Computed values

Crystal & Symmetry & Theory & Result \\
\hline
monoclinic Sr2Sb2O2Se3 & No. 12 & DFT (r2SCAN) & volume of the unit cell (18 atoms) 431.3 Å³ \\
tetragonal BaAuGa3 & No. 107 & MS0 & volume of the unit cell 224.2 Å³; number of atoms in the cell 10 \\
monoclinic Sc2Ni2SnTe & No. 5 & DFT (PBE) & volume of the unit cell 693.0 Å³; number of formula units Z 6; volume per atom 19.25 Å³ \\
orthorhombic InGa2Sb3 & No. 44 & PET-OMat-S (machine-learned potential) & volume of the unit cell 384.8 Å³; number of formula units Z 2 \\
orthorhombic LiMgVO4 & No. 63 & DFT (r2SCAN) & volume of the unit cell 299.6 Å³; number of atoms in the cell 28 \\
rhombohedral Al2NP & No. 166 & PET-OMAD-S (machine-learned potential) & volume of the unit cell (hexagonal axes, 12 atoms) 141.9 Å³; volume per atom 11.83 Å³ \\
tetragonal MgCdZn2Te4 & No. 111 & SevenNet-0 (machine-learned potential) & volume of the unit cell 258.7 Å³; number of formula units Z 1 \\
Na2CaGe & Pmmn & DFT (r2SCAN) & volume of the unit cell 211.3 Å³; number of atoms in the cell 8 \\
orthorhombic Fe2CoPdNi4 & No. 47 & PET-OMat-S (machine-learned potential) & volume of the unit cell (8 atoms) 93.35 Å³; volume per atom 11.67 Å³ \\
monoclinic Li2Al2SeTe3 & No. 5 & DFT (PBEsol) & volume of the unit cell (16 atoms) 444.0 Å³ \\
hieratite (K2SiF6) & - & DFT (r2SCAN) & volume of the unit cell 518.4 Å³; number of atoms in the cell 36 \\
rhombohedral Ag3ThBr8 & No. 166 & r2SCAN+rVV10 & volume of the unit cell (hexagonal axes, 36 atoms) 1067 Å³ \\